r²SCAN run on (001)-oriented Zr3Cr2Ga6 surface in Pmmn, orthorhombic, outermost layer 2 Ga, subsurface 2 Zr, 2 Ga and Zr finished: E_vac − EF = 3.85 eV
r²SCAN run on Y5Rh2O12 in C2/m, (001) surface, ending in Y over 2 O finished: E_vac − EF = 2.24 eV